We ran r²SCAN+D4 on SbHCl2 in P21/m and found that its unit cell volume is 205.4 Å³, its number of atoms in the cell is 8 and its volume per atom is 25.68 Å³.
When Li5Mn3N6 in P31m is calculated with r2SCAN meta-GGA, the unit cell volume (14 atoms) is 119.3 Å³ and the volume per atom is 8.520 Å³.
We ran r²SCAN+rVV10 on Li3AtBr2 in Cc and found that its unit cell volume (Z = 4) is 667.0 Å³.
When CdMn3O4 in Pmmm is calculated with r2SCAN meta-GGA (remark: not the ground state), the unit cell volume (8 atoms) is 92.62 Å³ and the volume per atom is 11.58 Å³.
We ran MACE-MPA-0 (machine-learned potential) on Al6NiTi in C2 and found that its volume of the unit cell is 710.0 Å³ and its number of atoms in the cell is 48.
We ran r2SCAN meta-GGA on K3NiC3N3 in P63/m and found that its cell volume V is 436.0 Å³ and its number of atoms in the cell is 20.
When MnCo3 in P63/mmc is calculated with r2SCAN meta-GGA, the unit cell volume is 92.24 Å³ and the number of formula units Z is 2.
We ran DFT-LDA on CSe2 in Pbcn and found that its volume of the conventional unit cell (12 atoms) is 304.2 Å³.
When SnSiGe5C in Cm is calculated with r2SCAN meta-GGA, the unit-cell volume is 328.9 Å³ and the number of atoms in the cell is 16.
We ran r2SCAN meta-GGA on Zr3Pd4P3 in Pnma and found that its cell volume V (Z = 4) is 632.4 Å³.
We ran rev-vdW-DF2 on BiMnO3 in P4mm and found that its unit-cell volume is 60.78 Å³ and its number of atoms in the cell is 5.
We ran r2SCAN meta-GGA on FeHf6P2 in P-62m and found that its unit cell volume is 161.5 Å³, its number of atoms in the cell is 9 and its volume per atom is 17.94 Å³.
When Nb2Pd in Fmmm is calculated with PET-OMat-S (machine-learned potential), the volume of the conventional unit cell is 206.0 Å³, the number of formula units Z is 4 and the volume per atom is 17.16 Å³.
When CaYPt2 in P4/mmm is calculated with r2SCAN meta-GGA, the unit-cell volume (4 atoms) is 84.47 Å³.
We ran r2SCAN meta-GGA on TiIn2TeO8 in P2 and found that its conventional cell volume is 140.4 Å³ and its number of atoms in the cell is 12.
When inverse perovskite rubidium auride oxide is calculated with DFT-LDA, the cell volume V (Z = 1) is 152.0 Å³ and the volume per atom is 30.40 Å³.
We ran MACE-MPA-0 (machine-learned potential) on GeSi2N4 in P21/m and found that its cell volume is 157.5 Å³ and its number of atoms in the cell is 14.
We ran DFT (PBEsol) on Sr4SSe3 in P4/mmm and found that its cell volume is 231.7 Å³, its number of formula units Z is 1 and its volume per atom is 28.96 Å³.
When Cs2AgRhCl6 in P4/mmm is calculated with r²SCAN+rVV10, the cell volume V is 259.3 Å³, the number of atoms in the cell is 10 and the volume per atom is 25.93 Å³.
We ran N12 on In8Mg in I4/mmm and found that its cell volume V (Z = 2) is 449.6 Å³.
When scheelite calcium tungsten oxide is calculated with PET-MAD-S 1.6 (machine-learned potential), the unit cell volume (Z = 4) is 312.8 Å³.
When Hf3Si3N8 in R3 is calculated with MACE-MPA-0 (machine-learned potential), the cell volume V (hexagonal axes, Z = 3) is 487.2 Å³ and the volume per atom is 11.60 Å³.
We ran vdW-DF3-opt2 on β-GaCo and found that its volume of the conventional unit cell (Z = 1) is 23.19 Å³.
When C9H8CuN4O3 in P-1 is calculated with r²SCAN+rVV10, the unit cell volume is 521.5 Å³ and the number of formula units Z is 2.
When PtCo2 in P-3m1 is calculated with MACE-MPA-0 (machine-learned potential), the volume of the unit cell is 38.86 Å³ and the number of atoms in the cell is 3.
When ordered GeS0.4Se0.6 in I4/mmm is calculated with r²SCAN+rVV10+SOC, the cell volume V is 418.2 Å³, the number of atoms in the cell is 20 and the volume per atom is 20.91 Å³.
We ran DFT (PBE) on NbHfN2 in C2/m and found that its unit cell volume is 179.9 Å³ and its number of formula units Z is 4.
When calcite-type nickel(II) carbonate is calculated with DFT (PBE) (remark: not the ground state), the unit cell volume (hexagonal axes, 30 atoms) is 277.0 Å³.
When Ga3BN3P in Cm is calculated with DFT (PBEsol), the volume of the conventional unit cell is 187.7 Å³, the number of atoms in the cell is 16 and the volume per atom is 11.73 Å³.
When CoTeBr in P3m1 is calculated with DFT (PBE), the volume of the conventional unit cell is 83.34 Å³ and the number of formula units Z is 1.
When Ti2HfO6 in P21/c is calculated with r²SCAN+rVV10, the volume of the conventional unit cell is 817.9 Å³ and the number of formula units Z is 8.
We ran DFT (PBEsol) on YGdMg10 in C2/m and found that its unit cell volume is 579.3 Å³, its number of formula units Z is 2 and its volume per atom is 24.14 Å³.